{"compound": "cubic Cr2Al3", "space_group": "P4_132, No. 213", "method": "r²SCAN", "largest sphere-integrated spin magnetic moment [Bohr magnetons]": 2.45, "splitting between spin-up and spin-down bands averaged over the top 1 eV of filled states [eV]": 0.027, "average spin splitting in the lowest 1 eV of unoccupied states [eV]": 0.033, "maximum current spin polarization [%]": 0.0, "min E(other magnetic orders) − min E(altermagnetic orders) [meV per magnetic atom]": 106}
{"compound": "monoclinic Y3CoSn3", "space_group": "C2/m, No. 12", "method": "r²SCAN", "largest sphere-integrated spin magnetic moment [Bohr magnetons]": 1.58}